Pd2Ni2SnSi3 [Pm, No. 6] / DFT-PBE / volume of the unit cell: 119.7 Å³ / number of formula units Z: 1